Computed values

monoclinic C<sub>4</sub>H<sub>8</sub>N<sub>6</sub>O<sub>2</sub> in P2<sub>1</sub>/c, No. 14 by HSE -> theoretical least direct gap 5.63 eV, theoretical band gap with spin-orbit coupling 5.63 eV
InRuAs in P-62m, on the lattice of MgRuAs by LDA -> density of states within about 0.2 eV of the Fermi level 0.617 states/eV per atom
K2NiP2O6 in R-3m by r2SCAN+U -> energy above hull 86 meV/atom, density 3.45 g/cm³
Ba2Rh3PdSn4 in P-4m2 by r²SCAN -> interband ε2 (0.5 eV) 70, interband ε2 (0.75 eV) 52, interband ε2 (1 eV) 32, interband ε2 (1.25 eV) 22, interband ε2 (1.5 eV) 15, interband ε2 (2 eV) 10
orthorhombic Ca<sub>2</sub>ZnSnO<sub>5</sub> in Cmc2<sub>1</sub>, No. 36 by r²SCAN -> electron Frohlich coupling 1.53, electron polaron binding 101 meV, electron polaron mass 0.44 m_e, hole Frohlich coupling 4.95, hole polaron binding 342 meV, mean longitudinal polar phonon 65 meV
arsenopyrite-type RhP<sub>2</sub>, S<sub>P</sub> defect, Wyckoff position 4e at (0.34, 0.62, 0.13) by HSE (remark: further charges may be stable) -> transition level above valence band (+1/0) 0.78 eV, transition level below conduction band (+1/0) 0.04 eV
KAgZrSe3 in P21/m by r2SCAN+rVV10 -> electron mass (along b) 0.38 m_e, electron mass (at 8° from a) 0.92 m_e, electron mass (at 8° from the normal to the ab plane) 2.9 m_e
BaTbAgTe3 in Cmcm by HSE (remark: 4f levels left out) -> theoretical least direct gap 1.62 eV, theoretical band gap with spin-orbit coupling 1.07 eV, theoretical least direct gap with spin-orbit coupling 1.43 eV
rhombohedral Bi<sub>6</sub>TeO<sub>12</sub> in R-3, No. 148 by r2SCAN+rVV10 -> bulk modulus 86 GPa
monoclinic BaTi<sub>2</sub>O<sub>5</sub> in C2, No. 5 by r2SCAN+rVV10 -> work of adhesion to Ag(001) by r2SCAN+rVV10 0.56 J/m², energy of the interface with Ag(001) by r2SCAN+rVV10 1.92 J/m², wetting ratio with Ag(001) by r2SCAN+rVV10 0.22
C49 ZrSi<sub>2</sub> by optB86b-vdW -> elastic constant C33 281 GPa, elastic constant C44 106 GPa, elastic constant C66 110 GPa
monoclinic C<sub>6</sub>H<sub>8</sub>Cl<sub>2</sub>CuN<sub>2</sub> in C2/m, No. 12, (0 0 1) surface plane, 2 H termination above 2 H, from the bulk band edges by HSE -> surface electron affinity 2.88 eV